First-principles data

Within DFT-r2SCAN, ScMn2Pt3 [C2/m, monoclinic] is found to have a closest Mn–Pt contact distance of 2.67 Å and a closest Sc–Pt contact distance of 2.73 Å.
Pt5Cu2Si [Pbam] was studied in DFT-r2SCAN, where its closest Pt–Si contact distance equals 2.43 Å and its closest Pt–Cu contact distance equals 2.60 Å.
ordered Ba0.5Ca0.5N2 [C2, monoclinic] was studied in DFT-r2SCAN, where its closest N–N contact distance equals 1.24 Å, its closest Ca–N contact distance equals 2.35 Å and its closest Ba–N contact distance equals 2.62 Å.
Ba9S2Br14 [P-3, trigonal] was studied in r2SCAN+rVV10, where its closest Ba–S contact distance equals 2.95 Å and its closest Ba–Br contact distance equals 3.26 Å.
Within DFT-r2SCAN, La2Zn2N3 [C2/m] is found to have a closest Zn–N contact distance of 1.99 Å and a closest La–N contact distance of 2.57 Å.
RbBeUS4 [P21/m, monoclinic] was studied in DFT-r2SCAN, where its closest Be–S contact distance equals 2.08 Å, its closest U–S contact distance equals 2.57 Å and its closest Rb–S contact distance equals 3.26 Å.
Tl3Pu2TiTe6 [C2/m] was studied in r2SCAN+rVV10, where its closest Ti–Te contact distance equals 2.87 Å, its closest Pu–Te contact distance equals 3.12 Å and its closest Tl–Te contact distance equals 3.38 Å.
Within r2SCAN+U, K4CeHo3O8 [R-3m, rhombohedral] is found to have a closest Ho–O contact distance of 2.29 Å, a closest Ce–O contact distance of 2.39 Å and a closest K–O contact distance of 2.74 Å.
Within DFT-r2SCAN, K4InPu3O12 [I4/mmm, tetragonal] is found to have a closest Pu–O contact distance of 1.98 Å, a closest In–O contact distance of 2.18 Å and a closest K–O contact distance of 2.98 Å.
Ni5AlAs [P4/mmm, tetragonal] was studied in DFT-r2SCAN, where its closest Ni–As contact distance equals 2.32 Å, its closest Ni–Al contact distance equals 2.49 Å and its closest Ni–Ni contact distance equals 2.49 Å.
Within DFT-r2SCAN, AgZn3Al [Cm, monoclinic] is found to have a closest Zn–Al contact distance of 2.63 Å, a closest Zn–Zn contact distance of 2.64 Å and a closest Ag–Zn contact distance of 2.71 Å.
FrPtTl [C2/m, monoclinic] was studied in DFT-r2SCAN, where its closest Pt–Pt contact distance equals 2.61 Å, its closest Pt–Tl contact distance equals 2.81 Å and its closest Fr–Pt contact distance equals 3.58 Å.
Zn3Ga4Al [R-3m, rhombohedral] was studied in DFT-r2SCAN, where its closest Zn–Ga contact distance equals 2.62 Å and its closest Ga–Al contact distance equals 2.71 Å.
Within r2SCAN+rVV10, Sr2CaBi2 [P-3m1, trigonal] is found to have a closest Sr–Bi contact distance of 3.30 Å and a closest Ca–Bi contact distance of 3.52 Å.
Within DFT-r2SCAN, Zr2Ta3Mo [R-3m, rhombohedral] is found to have a closest Ta–Mo contact distance of 2.68 Å and a closest Zr–Ta contact distance of 3.12 Å.
ScMgZn10 [Pmmm, orthorhombic] was studied in DFT-r2SCAN, where its closest Zn–Zn contact distance equals 2.47 Å, its closest Mg–Zn contact distance equals 2.91 Å and its closest Sc–Zn contact distance equals 2.97 Å.
Cs2LiGaBi2 [Ibam] was studied in r2SCAN+rVV10, where its closest Ga–Bi contact distance equals 2.83 Å, its closest Li–Bi contact distance equals 3.03 Å and its closest Cs–Bi contact distance equals 3.77 Å.
CePaAsN2 [I4mm] was studied in DFT-r2SCAN, where its closest Pa–N contact distance equals 2.21 Å, its closest Ce–N contact distance equals 2.32 Å and its closest Ce–As contact distance equals 3.30 Å.
Within DFT-r2SCAN, Ca2Pt4Ga3Ge [P-4m2, tetragonal] is found to have a closest Pt–Ga contact distance of 2.48 Å, a closest Pt–Ge contact distance of 2.52 Å and a closest Ca–Pt contact distance of 3.20 Å.
LiTlSrF6 [P312] was studied in DFT-r2SCAN, where its closest Li–F contact distance equals 2.05 Å, its closest Tl–F contact distance equals 2.17 Å and its closest Sr–F contact distance equals 2.44 Å.
Pd3Au4In [Immm] was studied in DFT-r2SCAN, where its closest Pd–In contact distance equals 2.81 Å, its closest Au–Au contact distance equals 2.83 Å and its closest Pd–Au contact distance equals 2.83 Å.
Within r2SCAN+rVV10, Cs3Np2ZrSe6 [C2/m, monoclinic] is found to have a closest Zr–Se contact distance of 2.76 Å, a closest Np–Se contact distance of 2.93 Å and a closest Cs–Se contact distance of 3.51 Å.
Mn2TiV3(PO4)6 [P1, triclinic] was studied in r2SCAN+U, where its closest P–O contact distance equals 1.50 Å, its closest V–O contact distance equals 1.85 Å, its closest Ti–O contact distance equals 1.86 Å and its closest Mn–O contact distance equals 2.19 Å.
ordered CsSr0.5Ca0.5As [P-4m2, tetragonal] was studied in r2SCAN+rVV10, where its closest Ca–As contact distance equals 3.04 Å, its closest Sr–As contact distance equals 3.04 Å and its closest Cs–As contact distance equals 3.63 Å.
Y2CmN3 [P-3m1, trigonal] was studied in DFT-r2SCAN, where its closest Y–N contact distance equals 2.46 Å and its shortest Cm–N bond length equals 2.50 Å.
Li8PtO6 [R-3, rhombohedral] was studied in DFT-r2SCAN, where its closest Li–O contact distance equals 1.87 Å and its closest Pt–O contact distance equals 2.06 Å.
MnInAlF6 [P312] was studied in r2SCAN+U, where its closest Al–F contact distance equals 1.82 Å, its closest Mn–F contact distance equals 2.12 Å and its closest In–F contact distance equals 2.77 Å.
Within r2SCAN+rVV10, C8H24Cl2N2O [C2/c, monoclinic] is found to have a closest H–O contact distance of 0.98 Å, a closest H–N contact distance of 1.03 Å, a closest C–H contact distance of 1.09 Å and a closest H–Cl contact distance of 2.11 Å.
SrCu4Ga4 [I4/m] was studied in DFT-r2SCAN, where its closest Cu–Ga contact distance equals 2.38 Å and its closest Sr–Cu contact distance equals 3.20 Å.
Within DFT-r2SCAN, SrEuF4 [P4/mmm, tetragonal] is found to have a closest Eu–F contact distance of 2.51 Å and a closest Sr–F contact distance of 2.51 Å.
Within DFT-r2SCAN, K2B4O7 [P-1] is found to have a closest B–O contact distance of 1.36 Å and a closest K–O contact distance of 2.64 Å.
Within DFT-r2SCAN, MnP-type IrSi [Pnma] is found to have a closest Ir–Si contact distance of 2.40 Å.